Calculated properties

TiCoSi (P-62m) by GGA-PBEsol => volume of the conventional unit cell 113.1 Å³, number of formula units Z 3
Ti4In2CO (P-3m1) by WC => volume of the conventional unit cell 115.3 Å³, number of atoms in the cell 8, volume per atom 14.41 Å³
Ba2CaC6O6N6 (R-3) by r²SCAN => volume of the conventional unit cell (hexagonal axes, 63 atoms) 778.7 Å³
ScGa3O6 (R-3) by r²SCAN => volume of the conventional unit cell (hexagonal axes) 608.4 Å³, number of formula units Z 6, volume per atom 10.14 Å³
Mg2SiS4 (Fd-3m) by OFR2 => volume of the conventional unit cell (56 atoms) 1032 Å³
TaTiMo (P3m1) by EAM (force field) => volume of the conventional unit cell 51.33 Å³, number of atoms in the cell 3, volume per atom 17.11 Å³
WNbC2 (R-3m) by GGA-PBEsol => volume of the conventional unit cell (hexagonal axes, Z = 6) 256.9 Å³
ditantalum pentoxide (Pmmn) by GGA-PBEsol => volume of the conventional unit cell 193.5 Å³, number of atoms in the cell 14
CaRhH3 (Pm-3m) by r²SCAN => volume of the conventional unit cell 48.05 Å³, number of formula units Z 1
Sc3Ni2Cd (P4/mmm) by r²SCAN => volume of the conventional unit cell (6 atoms) 105.7 Å³, volume per atom 17.62 Å³
C8H16LiNO (P-1) by r²SCAN+rVV10 => volume of the conventional unit cell (Z = 2) 455.8 Å³, volume per atom 8.440 Å³
UO2Cl2 (R-3m) by MACE-MPA-0+D3(BJ) (machine-learned potential) => volume of the conventional unit cell (hexagonal axes, Z = 3) 308.6 Å³, volume per atom 20.57 Å³
cubic barium metastannate by PBE+D3(BJ) => volume of the conventional unit cell 73.70 Å³, number of formula units Z 1, volume per atom 14.74 Å³
Bi2OSe2 (P4/nmm) by r²SCAN+rVV10 => volume of the conventional unit cell (10 atoms) 238.6 Å³, volume per atom 23.86 Å³
Fe2NiAuN (P4/mmm) by r²SCAN => volume of the conventional unit cell (5 atoms) 58.45 Å³
iron hemiboride (I4/mcm) by SevenNet-0 (machine-learned potential) => volume of the conventional unit cell 108.3 Å³, number of formula units Z 4, volume per atom 9.022 Å³
Hf2NbB4N (P63/mmc) by r²SCAN => volume of the conventional unit cell (16 atoms) 161.1 Å³
La2AuGa3Al4 (P-4m2) by r²SCAN => volume of the conventional unit cell (Z = 1) 204.4 Å³, volume per atom 20.44 Å³
silicon(IV) oxide (P6522) by PET-MAD-S 1.6 (machine-learned potential) => volume of the conventional unit cell (18 atoms) 323.8 Å³, volume per atom 17.99 Å³
CsCl-type NiMn by GGA-PBE => volume of the conventional unit cell (Z = 1) 24.86 Å³
Pa9Sc (P4/nmm) by r²SCAN => volume of the conventional unit cell 491.4 Å³, number of formula units Z 2
MgPt4AlSi (P4/mmm) by GGA-PBEsol => volume of the conventional unit cell 104.6 Å³, number of atoms in the cell 7
Cu2AuGa (Fm-3m) by PET-OMat-S (machine-learned potential) => volume of the conventional unit cell 229.6 Å³, number of formula units Z 4
InAl4P5 (Cm) by GFN1-xTB (tight binding) => volume of the conventional unit cell 450.5 Å³, number of atoms in the cell 20
CuAu-ordered Al0.5Ga0.5As by GGA-PBE => volume of the conventional unit cell 94.61 Å³, number of atoms in the cell 4, volume per atom 23.65 Å³
ordered In0.4Al0.6P0.8As0.2 (R3m) by HSE => volume of the conventional unit cell (hexagonal axes, 30 atoms) 689.4 Å³, volume per atom 22.98 Å³
LaZn3Al (I4mm) by HSE => volume of the conventional unit cell 202.1 Å³, number of formula units Z 2
LiPt7 (Fm-3m) by GGA-PBEsol => volume of the conventional unit cell (32 atoms) 465.1 Å³
CdCr2SeS3 (Imm2) by r²SCAN => volume of the conventional unit cell 564.8 Å³, number of atoms in the cell 28, volume per atom 20.17 Å³
K2OsONI5 (Pnma) by r²SCAN+rVV10 => volume of the conventional unit cell 1307 Å³, number of formula units Z 4
MnGe2Se4 (C2/m) by HSE06+D3 => volume of the conventional unit cell 342.6 Å³, number of atoms in the cell 14, volume per atom 24.47 Å³
C3Se8 (P-1) by LDA => volume of the conventional unit cell 474.3 Å³, number of atoms in the cell 22